First-principles data

Formula; Symmetry; Case; Functional; Remark; Result
Au3NbTe4; P-43m; -; PET-MAD-S 1.6 (machine-learned potential); -; "lowest zone-centre optic mode frequency (negative when imaginary) 28.01 cm-1; average lattice thermal conductivity at 300 K 2.016 W/m-K; orientation-averaged phonon thermal conductivity at 300 K for isotopically pure material 2.022 W/m-K"
Ti₄AlSiC₂(112̄0) slab; P6̄m2, #187; 6.1 Å thick film; N12; -; work function φ 2.8 eV
UIrGa₅(001) slab; P4/mmm, #123; outermost layer half a plane of Ir, subsurface 2 Ga; r²SCAN; -; mean in-plane tensile surface stress 0.5 N/m
Sc₄TaN₅; Immm, #71; -; r²SCAN; -; "reflection dip wavelength λ_dip 500 nm; dip reflectivity R_dip 10 %"
lanthanum tetraphosphate; C2/c, #15; -; r²SCAN; -; electron effective mass along the a axis 48 m0
Y8SbP3Te4; R-3m; -; r²SCAN+rVV10; -; calculated band gap in the presence of spin-orbit coupling 0.00 eV
magnesium silver antimonide; I4̄c2, #120; Sr substituting for Ag, Wyck. 8e, frac. coords [0.28, 0.28, 0.25]; HSE; further charges may be stable; "charge-state transition level (+/0) referenced to the VBM 0.30 eV; charge-state transition level (+/0) under the CBM 0.00 eV"
Ba2AlPaO6; Fm-3m; N on O's site; r²SCAN; -; "room-temperature linewidth of the acceptor emission band 0.62 eV; Huang-Rhys factor of the defect 16.3"